r2SCAN with HSE06 band edges run on KErO₂ [#166], C incorporated on the O sublattice (remark: further charges may be stable) finished: number of unpaired spins in charge state +4 = 0.00, number of unpaired spins in charge state 0 = 2, number of unpaired spins in charge state -1 = 1, number of unpaired spins in charge state -2 = 0.00
r2SCAN+rVV10 with HSE06 band edges run on BiInS3 [P21/m], S on In's site finished: number of unpaired spins in charge state +1 = 0.00, number of unpaired spins in charge state 0 = 1, number of unpaired spins in charge state -1 = 0.00
r2SCAN with HSE06 band edges run on chalcopyrite MgSiP2 [I-42d], Si vacancy finished: number of unpaired spins in charge state +2 = 0.00, number of unpaired spins in charge state +1 = 1, number of unpaired spins in charge state 0 = 0.00
r2SCAN+rVV10 with HSE06 band edges run on LiNb6Cl19 [Pmma], Cl vacancy, site 2f at 0.25 0.5 0.58 (remark: further charges may be stable) finished: number of unpaired spins in charge state +1 = 0.00, number of unpaired spins in charge state 0 = 1
r2SCAN with HSE06 band edges run on tetragonal AgGaS₂, Co incorporated on the Ga sublattice finished: number of unpaired spins in charge state 0 = 4, number of unpaired spins in charge state -1 = 3
r2SCAN with HSE06 band edges run on Sr₂GeO₄ [#14], O self-interstitial finished: number of unpaired spins in charge state +2 = 2, number of unpaired spins in charge state +1 = 1, number of unpaired spins in charge state 0 = 0.00, number of unpaired spins in charge state -1 = 1, number of unpaired spins in charge state -2 = 0.00
r2SCAN with HSE06 band edges run on sanbornite (BaSi₂O₅), O self-interstitial finished: number of unpaired spins in charge state +2 = 0.00, number of unpaired spins in charge state +1 = 1, number of unpaired spins in charge state 0 = 0.00, number of unpaired spins in charge state -1 = 1, number of unpaired spins in charge state -2 = 0.00
r2SCAN with HSE06 band edges run on RbZn₄(BO₃)₃ [#13], N incorporated on the O sublattice, 4g (0.27, 0.3, 0.04) finished: number of unpaired spins in charge state +1 = 2, number of unpaired spins in charge state 0 = 1, number of unpaired spins in charge state -1 = 0.00
r2SCAN with HSE06 band edges run on BaGe₂O₅ [#64], Ba self-interstitial finished: number of unpaired spins in charge state +2 = 0.00, number of unpaired spins in charge state +1 = 1, number of unpaired spins in charge state 0 = 0.00
r2SCAN with HSE06 band edges run on wurtzite GaN [P63mc], Si on N's site finished: number of unpaired spins in charge state +3 = 0.00, number of unpaired spins in charge state +2 = 3, number of unpaired spins in charge state +1 = 2, number of unpaired spins in charge state 0 = 1, number of unpaired spins in charge state -1 = 0.00
r2SCAN with HSE06 band edges run on MgCdSi2P4 [I-4], Mg vacancy finished: number of unpaired spins in charge state -1 = 1, number of unpaired spins in charge state -2 = 0.00
r2SCAN+rVV10 with HSE06 band edges run on TiF₄ [#62], Nb incorporated on the Ti sublattice, crystallographic site 4c, frac. coords. [0.07, 0.25, 0.14] (remark: further charges may be stable) finished: number of unpaired spins in charge state +1 = 0.00, number of unpaired spins in charge state 0 = 1
r2SCAN with HSE06 band edges run on Ba₃P₆O₆N₈ [#147], missing Ba atom, 1a (0, 0, 0) (remark: further charges may be stable) finished: number of unpaired spins in charge state -1 = 1, number of unpaired spins in charge state -2 = 0.00
r2SCAN+rVV10 with HSE06 band edges run on chalcopyrite ZnSiSb₂, missing Sb atom finished: number of unpaired spins in charge state -1 = 0.00, number of unpaired spins in charge state -2 = 1, number of unpaired spins in charge state -3 = 0.00
r2SCAN+rVV10 with HSE06 band edges run on InGa₂As₃ [#9], As self-interstitial finished: number of unpaired spins in charge state +1 = 0.00, number of unpaired spins in charge state 0 = 1
r2SCAN+rVV10 with HSE06 band edges run on CaGa₂Se₄ [#97], Se-on-Ga antisite defect (remark: further charges may be stable) finished: number of unpaired spins in charge state +3 = 0.00, number of unpaired spins in charge state +2 = 1, number of unpaired spins in charge state +1 = 0.00, number of unpaired spins in charge state 0 = 1, number of unpaired spins in charge state -1 = 0.00, number of unpaired spins in charge state -3 = 0.00
r2SCAN+rVV10 with HSE06 band edges run on hexagonal antiperovskite Ba₃SbN, N self-interstitial finished: number of unpaired spins in charge state +2 = 1, number of unpaired spins in charge state 0 = 1, number of unpaired spins in charge state -1 = 0.00
r2SCAN with HSE06 band edges run on KTP-type RbTiO(PO₄), Ga incorporated on the Ti sublattice, 4a (0.25, 0.76, 0.82) finished: number of unpaired spins in charge state +1 = 0.00, number of unpaired spins in charge state 0 = 1, number of unpaired spins in charge state -1 = 0.00
r2SCAN with HSE06 band edges run on BaZn(CO3)F2 [P63/m], Al on Zn's site finished: number of unpaired spins in charge state +1 = 0.00, number of unpaired spins in charge state 0 = 1, number of unpaired spins in charge state -1 = 0.00
r2SCAN with HSE06 band edges run on rhombohedral YOF, interstitial Mo (remark: further charges may be stable) finished: number of unpaired spins in charge state 0 = 0.00
r2SCAN with HSE06 band edges run on bixbyite In₂O₃ [#206], missing O atom (remark: further charges may be stable) finished: number of unpaired spins in charge state +2 = 0.00, number of unpaired spins in charge state +1 = 1, number of unpaired spins in charge state 0 = 0.00
r2SCAN with HSE06 band edges run on delta-WO₃, missing W atom, Wyckoff site 2i, x = 0.25, y = 0.53, z = 0.72 (remark: further charges may be stable) finished: number of unpaired spins in charge state +4 = 0.00, number of unpaired spins in charge state +2 = 2, number of unpaired spins in charge state -2 = 2, number of unpaired spins in charge state -6 = 0.00
r2SCAN with HSE06 band edges run on LiH [#225], missing H atom finished: number of unpaired spins in charge state +1 = 0.00, number of unpaired spins in charge state 0 = 1
r2SCAN+rVV10 with HSE06 band edges run on Nb₂S₉ [#2], Cl incorporated on the S sublattice, Wyckoff site 2i, x = 0.4, y = 0.09, z = 0.21 finished: number of unpaired spins in charge state 0 = 1, number of unpaired spins in charge state -1 = 0.00